Compound & Space group & Functional & Result \\
\hline
Ba4Cl10Pb & R-3m & r2SCAN+rVV10 & average volume per atom 31.4 Å^3/atom \\
Ag7Zn & Fm-3m & GFN1-xTB (tight binding) & GH 13.58 GPa; modulus of elasticity (Hill average) 38.82 GPa; elastic stiffness c11 104.8 GPa; elastic stiffness c12 85.77 GPa; elastic stiffness c44 17.25 GPa; VRH Poisson's ratio 0.430 \\